Calculated properties

compound & symmetry & theory & square-wire resistivity ρ (w = 8 nm, T = 300 K) [μΩ·cm] \\
\hline
LuGe & No. 63 & PBEsol & 16.5 \\
Pd$_5$AgP & No. 123 & PBEsol & 22.1 \\
Heusler Cu$_2$ZrAl & No. 225 & PBEsol & 28.3 \\
Zr2PbH & I4/mcm & PBEsol & 33.8 \\
KZn2Sb2 & I4/mmm & PBEsol & 35.8 \\
ThMgGe & I4/mmm & PBEsol & 32.8 \\
rock-salt ThN & - & PBEsol & 21.5 \\
VRh & No. 65 & PBEsol & 26.2 \\
NaRhH3 & Pm-3m & PBEsol & 4.4 \\
rock-salt LuS & - & PBEsol & 26.9 \\
PdPtZn2 & P4/mmm & PBEsol & 11.3 \\
Zr2SiAs3 & P-4m2 & PBEsol & 40.1 \\
ZrSiTe & No. 129 & PBEsol & 82.0 \\
CaPtCd & No. 189 & PBEsol & 23.8 \\
Sr$_2$MgPt$_2$ & No. 71 & PBEsol & 20.0 \\
RuO2 & P42/mnm & PBEsol & 56.8 \\